formula & symmetry & case & method & Sommerfeld constant from r2SCAN with any spin-orbit coupling correction included [mJ/(mol K²)] \\
\hline
Ru4ZnSi3 & P4/nbm & spin-orbit: if heavy & r²SCAN with the coupling to phonons & 7.50 \\
Pd2BeSi & P21 & spin-orbit: if heavy & r²SCAN with the coupling to phonons & 2.51 \\
ScTi4N5 & C2/m & - & r²SCAN with the coupling to phonons & 13.38 \\
SrGe2 & I41/amd & spin-orbit: if heavy & r²SCAN with the coupling to phonons & 5.40 \\